Simulation summary

r²SCAN gives carbon nitride imide (C2HN3) a unit cell volume (Z = 4) of 138.2 Å³.
r2SCAN+rVV10 gives monoclinic Rb2MoSe2S (space group C2/m, monoclinic) a cell volume of 788.2 Å³, a number of formula units Z of 4 and a volume per atom of 32.84 Å³.
r2SCAN+rVV10 gives trigonal Ti2SSeTe2 (space group P3m1, trigonal) a cell volume (6 atoms) of 145.6 Å³.
GGA-PBEsol gives monoclinic IrPtNi2Si4 (space group Pm, monoclinic) a cell volume V (8 atoms) of 106.3 Å³.